DFT results

We ran r2SCAN+U, with faces that a learned potential relaxed and DFT didn't on monoclinic Mo₉O₂₆ (P2/c) and found that its formation energy of a 5 nm particle, from slabs that a learned potential relaxed and DFT didn't is -1.839 eV per atom.